| Crystal | Space group | Method | Volume of the conventional unit cell (Z = 1) [Å³] | Volume per atom [Å³] |
|---|---|---|---|---|
| GaAgSc | #187 | MACE-MPA-0 (machine-learned potential) | 56.46 | 18.82 |